First-principles data

r2SCAN+rVV10 with HSE06 band edges gives a Pr substitutional on K (Pr_K) in AsK2Mg2P [P4mm, no. 99] (1b site (0.5, 0.5, 0.28)) a full width at half maximum of the emission band at room temperature for hole capture at charge +1 of 0.31 eV.